| crystal | symmetry | method | result |
|---|---|---|---|
| CdBi₂S₄ | R-3m | r2SCAN+rVV10 | cell volume V (hexagonal axes) 511.9 Å³; number of atoms in the cell 21 |
| LiPbBr₃ | Pm-3m | DFT-r2SCAN | cell volume V 204.4 Å³; number of atoms in the cell 5 |
| Pd₃Co₇ | C2/m | DFT-r2SCAN | unit cell volume (20 atoms) 245.2 Å³ |
| Sr₂Ca₃Cr₂O₇ | Immm | DFT-r2SCAN | unit cell volume (Z = 2) 387.5 Å³ |